Computed values

* Ga3ZnSr4 in No. 44: r2SCAN bare Drude plasma energy 2.69 eV, unscreened plasma energy (minimum over polarisation directions) 1.96 eV, lowest plasmon excitation energy 10.55 eV, plasmonic figure of merit −ε′/ε″ at 633 nm 0.14, αs (opaque sample) 47 %, visible light transmittance of a 10 nm film 37 %
* Au2ScCa in No. 123: r2SCAN bare Drude plasma energy 5.54 eV, unscreened plasma energy (minimum over polarisation directions) 5.03 eV, lowest plasmon excitation energy 11.49 eV, plasmonic figure of merit −ε′/ε″ at 633 nm 0.34, αs (opaque sample) 38 %, visible light transmittance of a 10 nm film 47 %